Computed values

At the HSE06+SOC level, Ag2SnTe2Se (Cmc2_1) shows a undoped Seebeck coefficient (300 K) of -465 μV/K, a undoped Seebeck coefficient (600 K) of -256 μV/K and a undoped Seebeck coefficient (900 K) of -176 μV/K.

At the r2SCAN+D3(BJ) level, CaMgPCl (R-3m) shows a lowest optical phonon at the zone centre (negative if imaginary) of 75.77 cm⁻¹.

At the DFT-r2SCAN level, a (11-20)-oriented surface of Ag6VF12 (R-3) (terminated by Ag over F and AgF, from the bulk band edges) shows a surface ionization energy of 6.27 eV.

According to DFT (LDA), BaMg2Sb2 (I4/mmm) has a median energy of the optical transitions of 2.835 eV.